DFT results

Within hybrid DFT (HSE06), an In–F defect pair (InGa–FO) in monoclinic gallium oxide is found to have a total magnetization for charge state q = +1 of 0 Bohr magnetons.